Within r2SCAN, the (110) surface of FeCo3 (space group P4/mmm) (ending in FeCo3 over FeCo3) is found to have a surface relaxation Δz of the outer Fe atoms (relative to the slab center, outward positive) of 0.02 Å and a surface relaxation Δz of the outer Co atoms (relative to the slab center, outward positive) of -0.06 Å. Y4ZrN5 (space group I4/m) was studied in r2SCAN, where its electron–phonon coupling constant λ equals 0.35, its relative contribution of the three lowest phonon branches to λ equals 17 %, its critical temperature for superconductivity equals 0.20 K, its anisotropic superconducting transition temperature equals 0.30 K, its critical temperature Tc estimated with McMillan's equation equals 0.25 K and its superconducting transition temperature from the Allen–Dynes formula equals 0.25 K. Within r²SCAN+rVV10, a random solid solution of ZnₓCr₁₋ₓTe (x = 0.867) (space group F4̄3m) is found to have an alloy mixing energy E_mix of 21.1 meV/atom, a regular-solution interaction parameter of 0.365 eV per shared site, a net magnetic spin moment μ_spin of 0.27 μ_B/atom, a density of 5.60 g/cm3 and a relative volume deviation from Vegard's law of 0.0 %. Mg2Ni9P3 (space group C2/c) was studied in r2SCAN, where its electric field gradient Vzz at Mg equals -0.52 ×10²¹ V/m², its (Vxx − Vyy)/Vzz at the Mg site equals 0.91, its magnitude of the Mg quadrupole coupling constant equals 2.51 MHz and its frequency of the uppermost Mg NQR line equals 0.673 MHz. SrLa₂SnO₆ (space group R3) was studied in r²SCAN shifted to the HSE06 gap, where its direct absorption edge (α = 1 μm⁻¹) equals 5.47 eV, its computed offset of the absorption onset above the band gap equals 0.38 eV, its direct absorption edge (α = 10 μm⁻¹) equals 5.87 eV, its α_direct at λ = 589 nm equals 0.00 per μm and its ideal solar cell efficiency η (thickness L = 0.5 μm, direct absorption) equals 0.0 %. Within r2SCAN, SrSnF₆ (space group Fm3̄m) (remark: has imaginary modes) is found to have an optical permittivity ε_opt of 1.79, a phonon contribution to the static permittivity of 2.47, a refractive index n of 1.34, a birefringence magnitude of 0.000, a sub-gap reflectivity R of 0.021 and an electronic dipole polarizability of 8.34 Å³ per formula unit. Cu2Zn3 (space group Fdd2) was studied in r2SCAN, where its average atomic basin volume of copper from Bader analysis equals 12.9 Å³ and its average atomic basin volume of zinc from Bader analysis equals 12.7 Å³. AuIn₈Sn₂ (space group C2/m) was studied in r2SCAN, where its imaginary part of the interband dielectric function at 3 eV equals 7.0 and its imaginary part of the interband dielectric function at 5 eV equals 1.8. Hf₄Fe₃Rh (space group P4/mmm) was studied in r2SCAN (remark: without LO-TO splitting), where its highest-frequency Γ mode without LO–TO splitting equals 233 cm⁻¹. Cs₂Hg₅ (space group C2/m) was studied in r2SCAN, where its volume-normalised absorption cross-section of a small spherical particle in water over 400–700 nm equals 21 μm²/μm³ and its volume-normalised absorption cross-section of a small spherical particle in water over 700–1350 nm equals 15 μm²/μm³. ordered Sr₀.₅Ca₀.₅Al (space group Cmcm) was studied in r2SCAN, where its plasma frequency equals 2.28 eV, its rms electron group velocity at EF equals 4.12 ×10⁵ m/s, its figure of merit ρ0λ equals 42.3 ×10⁻¹⁶ Ω m², its plasma frequency along the direction where it is lowest equals 1.82 eV, its maximum plasma energy ħω_p equals 2.61 eV and its best-axis ρλ equals 34.1 ×10⁻¹⁶ Ω m². V₆FeIr (space group Pm3̄) was studied in r2SCAN, where its nearest-neighbour spacing d(V–V) equals 2.32 Å, its nearest-neighbour V–Fe distance equals 2.62 Å and its nearest-neighbour V–Ir distance equals 2.64 Å. Within PBEsol, FeCu₂Ga₄ (space group I4/mmm) (ε_biax = -3% in the (100) plane, all other strains zero) is found to have a wavenumber of the lowest-lying optical phonon at the Brillouin zone centre (negative if imaginary) of 69.41 cm⁻¹. Fe₂Pt₂Cu₃ (space group C2/m) was studied in r2SCAN, where its electric field gradient Vzz at Fe equals 3.41 ×10²¹ V/m² and its (Vxx − Vyy)/Vzz at the Fe site equals 0.89. Within r2SCAN, InAl2N3 (space group Cmc21) is found to have a wavenumber of the lowest-lying optical phonon at the Brillouin zone centre (negative if imaginary) of 132.5 cm⁻¹, a κl,avg (300 K) of 62.25 W/(m K) and a lattice thermal conductivity (κxx + κyy + κzz)/3 at room temperature with one isotope per element of 62.46 W/(m K). Within GW (G₀W₀@r²SCAN), KHBr₂ (space group I4/mcm) (sheared by +3% between the [001] and [100] axes) is found to have a computed band-gap energy of 6.9 eV.